Calculations on a-As25Se68Sn7 with r2SCAN+rVV10 (remark: a learned potential made the glass; this method failed its lab check; its conductivities tend to be low) yield an Allen–Feldman thermal conductivity κAF at 300 K of 0.149 W m⁻¹ K⁻¹ and an α(300 K) of 0.112 mm²/s.

With r2SCAN+rVV10, we obtain for a-Ta2O5-Al2O3 (48 mol% Al2O3, balance Ta2O5) (remark: a learned potential made the glass; this method failed its lab check; its conductivities tend to be low) an Allen–Feldman thermal conductivity κAF at 300 K of 0.763 W m⁻¹ K⁻¹ and an α(300 K) of 0.332 mm²/s.